Calculated properties

[r2SCAN+rVV10] C14H6Cl2F4N6 [P21/c]: energy above the convex hull = 345 meV per atom, cohesion energy = 5.09 eV atom⁻¹, D_calc = 1.89 g/cm³
[r2SCAN meta-GGA] (112̄0) trigonal NaAlPH surface [No. 156]: surface energy per unit area = 0.82 J/m2